r2SCAN+U gives BaCrP2O7 (P-1) (at 300 K) a median free path (heat carriers) of 11 nm, a median speed (heat carriers) of 2.3 km/s and a median lifetime (heat carriers) of 4.5 ps.